Calculated properties

When orthorhombic Co$_{2}$P is calculated with r²SCAN+DMFT at 600 K with a fixed double counting (remark: with mostly assumed scattering), the electronic thermal conductivity κ$_{e}$ in the paramagnetic state at 600 K from DMFT is 13.7 W/m-K.